Simulation summary

1. LaCrOS2 (space group Pnma): r²SCAN elastic constant (C11) 199 GPa, elastic constant (C12) 53.8 GPa, elastic constant (C13) 58.8 GPa, elastic constant (C22) 186 GPa, elastic constant (C23) 57.1 GPa, elastic constant (C33) 156 GPa
2. Ba4OF6 (space group P42/nmc): r2SCAN+rVV10 elongation of the equilibrium shape 1, flatness of the equilibrium shape 1.01, mean surface energy of the equilibrium shape 0.46 J/m², formation energy of a 5 nm particle -3.850 eV per atom, sphericity of the equilibrium shape 0.88
3. TiCo3B2 (space group P6/mmm): HSE12s (remark: doubtful: the cell isn't fully relaxed) density of states within about 0.2 eV of the Fermi level 0.274 states/eV per atom, spin polarisation near the Fermi level 61.41 %, largest spin moment on one atom 1.780 μB
4. ordered BaTe0.5Se2.5 (space group Cm): HSE06 with spin–orbit coupling undoped Seebeck coefficient (600 K) -76 μV/K, undoped Seebeck coefficient (900 K) -123 μV/K
5. CoHf3Se6 (space group R-3): r²SCAN states at Fermi level with spin-orbit coupling 0.35 per eV per atom
6. ScCoSn4 (space group Fmmm), Fe_Co defect, 1 in 4: HSE spin polarisation near the Fermi level 18.23 %, net spin moment of the cell 7.048 μB, largest spin moment on one atom 2.855 μB
7. Mg30FeSnO32 (space group P4/mmm): r2SCAN+U shifted to the HSE06 gap refractive index at 589 nm (across c) 1.83, refractive index at 589 nm (along c) 1.89
8. Nb2O3 (space group R-3), at 600 K: r²SCAN lattice thermal conductivity 5.7 W/(m K), isotopically pure lattice thermal conductivity 5.7 W/(m K), lattice thermal conductivity in 100 nm grains 3.8 W/(m K), lattice thermal diffusivity 2.0 mm²/s, isochoric heat capacity 2.83 MJ/(m³ K), heat capacity weighted anharmonic linewidth percent of frequency 2.0
9. C-type Dy2O3, Mo_i defect: HSE (remark: further charges may be stable) zero phonon line (hole capture at charge +2) 2.86 eV, relaxation energy (hole capture at charge +2) 0.96 eV, mean phonon energy (hole capture at charge +2) 56 meV, lower bound on the Huang Rhys factor (hole capture at charge +2) 17.2, classical barrier to nonradiative capture (hole capture at charge +2) 0.94 eV, emission peak if radiative (hole capture at charge +2) 1.90 eV
10. HgRh2Se4 (space group Fd-3m): r²SCAN electrons per atom (filled shells, Hg 5d) 9.9, band centre from the valence band top (filled shells, Hg 5d) -7.01 eV, electrons per atom (filled shells, Rh 4d) 8.0, band centre from the valence band top (filled shells, Rh 4d) -2.38 eV, electrons per atom (filled shells, Se 4p) 4.4, band centre from the valence band top (filled shells, Se 4p) -3.25 eV
11. Ba2CaRuO6 (space group I4/m): mBEEF (remark: not the ground state) volume 15 Å³ per atom
12. K3Tm(PO4)2 (space group P21/m), at 300 K: r²SCAN lattice thermal conductivity (a) 0.96 W/(m K), lattice thermal conductivity (b) 1.6 W/(m K), lattice thermal conductivity (c) 1.4 W/(m K)
13. Y2ScPt4Ga3 (space group P-4m2): r²SCAN interband ε2 (0.5 eV) 82, interband ε2 (0.75 eV) 53, interband ε2 (1 eV) 32, interband ε2 (1.25 eV) 24, interband ε2 (1.5 eV) 18, interband ε2 (2 eV) 13
14. PaSiO4 (space group I41/amd): r²SCAN energy above hull 13 meV/atom, cohesive energy 7.15 eV/atom, density 6.84 g/cm³, formation energy with spin-orbit coupling -3.412 eV/atom
15. rock-salt CrN (space group Fm-3m): RPBE (remark: the same as without the splitting, since it is a metal in RPBE) highest phonon at Γ with LO-TO splitting 505 cm⁻¹
16. YWN3 (space group Cmcm), at 300 K: r²SCAN lattice thermal conductivity (a) 25 W/(m K), lattice thermal conductivity (b) 6.8 W/(m K), lattice thermal conductivity (c) 14 W/(m K)